Computed values

We ran DFT (PBE) on orthorhombic CoPtAuCu (space group Pmm2) and found that its cell volume V (Z = 1) is 57.20 Å³.